First-principles data

Within MACE-MPA-0 (machine-learned potential), orthorhombic IrCuAl [Imma] is found to have a cell volume V of 173.9 Å³ and a number of formula units Z of 4. TaV3P2 [I4mm] was studied in r2SCAN meta-GGA, where its cell volume V (12 atoms) equals 160.6 Å³.